With r2SCAN, we obtain for LaScIrO6 (space group C2/m) a formation energy of -2.4 eV/atom.